DFT (r2SCAN) run on hcp Mg finished: mean Mg Bader volume = 17.9 Å^3
r2SCAN+rVV10 run on hexagonal NiSb(101̄1) on a hexagonal WN(101̄0) substrate finished: work of separation (WoS) = 1.74 J m-2, shortest interatomic distance across the interface = 1.94 Å, CPD = -0.594 eV
DFT (PBEsol) run on WMoSi₂C₄ in P3m1, trigonal, uniaxial strain ε = +1% along [0001] finished: lowest zone-center optical phonon frequency (negative if imaginary) = 70.81 cm⁻¹
DFT (PBEsol) run on NbCo2B2 in I4/mmm finished: enthalpy of formation = -0.62 eV atom⁻¹
hybrid DFT (HSE06) run on CaCdFe₂Ge₄O₁₂ in C2, monoclinic finished: highest spin moment of any atom = 3.694 μB
hybrid DFT (HSE06) run on SrPdTl in P6̄2m, hexagonal finished: C44 = 30.58 GPa, VRH Poisson's ratio = 0.312, isotropic aggregate VP = 3.021 km/s, shear sound speed (polycrystalline) = 1.579 km/s, Debye temperature (elastic) = 178.0 K
r2SCAN+rVV10 with HSE06 band edges run on monolayer WSSe (Se side down) on RuAl(110) (remark: this method failed a lab check: a barrier's change between two contacts, against spectra) finished: electron Schottky barrier = 0.982 eV, hole Schottky barrier = 0.948 eV
DFT (r2SCAN) run on CdMo₆Se₈ in R3̄, rhombohedral finished: R(450 nm) = 39 %, R(550 nm) = 45 %, R(633 nm) = 43 %, R(650 nm) = 42 %
DFT (r2SCAN) run on DyMgIn in P6̄2m, hexagonal finished: cell volume per atom = 25.2 A^3/atom
r2SCAN+U run on Mn3SnO8 in R-3m finished: Neel temperature = 66 K, molecular-field ordering temperature = 123 K, Curie–Weiss θ = 95 K, energy width of the spin-wave spectrum = 37 meV, max. magnon speed = 1.8 km/s, spin-wave velocity along the slowest direction = 1.4 km/s
DFT (r2SCAN) run on Al₁₀Si₂O₁₉ in Pm, monoclinic finished: elastic tensor component C46 = 6.2 GPa
r2SCAN+rVV10 run on BaAs in C2/m, monoclinic finished: main component Vzz of the EFG tensor at Ba = 6.39 ×10²¹ V/m², Ba-site field-gradient asymmetry parameter = 0.32, Ba NQCC (absolute value) = 36.5 MHz, highest pure quadrupole resonance frequency of barium = 18.5 MHz, main component Vzz of the EFG tensor at As = 29.0 ×10²¹ V/m², As-site field-gradient asymmetry parameter = 0.02